r2SCAN meta-GGA run on NiB (I4_1/amd, no. 141) finished: volume of the unit cell (Z = 8) = 126.6 Å³
DFT (PBEsol) run on AgCu8 (P-31m, no. 162) finished: volume of the unit cell (Z = 1) = 107.9 Å³
rev-vdW-DF2 run on Pb2Cd2SSe3 (Pm, no. 6) finished: volume of the unit cell = 208.6 Å³, number of atoms in the cell = 8
MACE-MPA-0+D3(BJ) (machine-learned potential) run on Hf2N2O (I4/mmm) finished: volume of the unit cell = 172.7 Å³, number of atoms in the cell = 10